Simulation summary

We ran GW (G0W0 from r²SCAN) on aragonite-type LaBO3 and found that its quasiparticle weight at valence top is 0.78.